At the r2SCAN+rVV10 with HSE06 band edges level, I41/amd Sn(100) on Fm-3m CeO2(111) (remark: this method failed a lab check: a barrier's change between two metals on one substrate) shows a Schottky barrier height for electrons of 0.75 eV and a Schottky barrier height for holes of 2.72 eV.
At the r2SCAN + spin-orbit coupling level, SrMnPoO6 (space group P312) shows a magnetocrystalline anisotropy coefficient of 0.19 MJ/m³ and a magnetic anisotropy ΔE of 0.15 meV per magnetic atom.
At the LDA level, BaCa2MgSnSiO8 (space group P3) shows a conduction-band effective mass of 0.48 mₑ.
According to r2SCAN, monoclinic ordered LaSn₀.₅Si₀.₅ (space group P2₁/m, No. 11) has an average net Bader charge per La atom of 1.27 e, an average net Bader charge per Sn atom of -1.14 e and an average net Bader charge per Si atom of -1.40 e.
According to LDA, BiSeCl (space group Pmmn) (remark: without LO-TO splitting) has a highest Γ-point phonon frequency of 213 cm-1.
At the r2SCAN+rVV10 with HSE06 band edges level, P63/mmc MoTe2(0001) on P6322 CaTa4O11(11-20) shows an Ev(film) - Ev(substrate) of 2.88 eV and an Ec(film) - Ec(substrate) of -0.87 eV.
At the r2SCAN+rVV10 level, body-centered tetragonal In(101) grown on rhombohedral La₄Ti₃O₁₂(0001) (remark: this method failed a lab check: work of separation) shows an ideal work of separation of 0.622 J/m².
According to r2SCAN with HSE06 band edges, O vacancy in Ba5Pt2O9 (space group P321) (site 6g at 0.18 0.49 0.47, in the growth that favours it most) (remark: further charges may be stable) has a formation energy ΔEf with the Fermi level at the center of the bandgap of 1.16 eV.
According to r2SCAN + spin-orbit coupling, CaMnRhSi2 (space group I-4m2) has a magnetocrystalline anisotropy coefficient of 1.02 MJ/m³, a magnetic anisotropy ΔE of 0.53 meV per magnetic atom, a μ₀H_a of 6.7 T, a magnetic hardness parameter √(K/(μ₀M_s²)) of 2.94, a theoretical (BH)_max of 30 kJ/m³ and a spin-only saturation magnetization μ₀M_s of 0.39 T.
At the r2SCAN+rVV10 shifted to the HSE06 gap level, C4H8Br2N4 (space group P21/c) shows a static index of refraction (electronic only) of 1.72, a high-frequency dielectric constant of 2.96, a real refractive index (589 nm) of 1.75, a long-wavelength refractive-index anisotropy of 0.147, a birefringence Δn at 589 nm of 0.156 and an Abbe's number of 37.
According to r2SCAN, monoclinic Ag₂AuCu₂Pd₂ (space group C2/m, No. 12) has a stiffness matrix element C44 of 50.9 GPa, a stiffness matrix element C55 of 32.1 GPa, a stiffness matrix element C66 of 62.7 GPa, a stiffness matrix element C15 of -21.0 GPa, a stiffness matrix element C25 of 3.9 GPa and a stiffness matrix element C35 of 20.7 GPa.
According to r2SCAN, tetragonal CHf₂InTi (space group P4/mmm, No. 123) has a real permittivity ε′ at 633 nm of 15 and an optical dielectric constant (imaginary part, 633 nm) of 12.
At the HSE06 level, Sb at the Se position (Sb_Se) in rhombohedral ScSe₃Si (space group R3̄, No. 148) (remark: further charges may be stable) shows a (3+/+) defect level above the top of the valence band of 0.47 eV, a (3+/+) defect level below the bottom of the conduction band of 1.57 eV, a (+/0) defect level above the top of the valence band of 0.79 eV, a donor ionization energy (+/0) of 1.25 eV, an acceptor ionization energy (0/-) of 1.33 eV and a (0/-) defect level below the bottom of the conduction band of 0.71 eV.
At the r2SCAN+U level, CaMn2SnO6 (space group R3) (at 600 K) shows a frequency at 50% cumulative lattice thermal conductivity of 68 cm-1 and a frequency at 90% cumulative lattice thermal conductivity of 173 cm-1.
At the PBEsol level, orthorhombic Ge₂Si₄Ta₂W (space group C222, No. 21) shows a ΔHf of -0.39 eV atom⁻¹.
According to HSE06, rhombohedral AsGa₅N₄ (space group R3m, No. 160) has an atomic volume of 13.3 Å^3/atom.